First-principles data

SnIF in P2₁, #4; r2SCAN; net magnetic moment μ 0.00 μ_B/atom
Sr3NiSi5 in P-62m; r2SCAN; net magnetic moment μ 0.00 μ_B/atom
Ni₆BiSb₅ in P-62m, #189; r2SCAN; net magnetic moment μ 0.00 μ_B/atom
Ac₂InCrS₆ in P2₁/c, #14; r2SCAN; net magnetic moment μ 0.30 μ_B/atom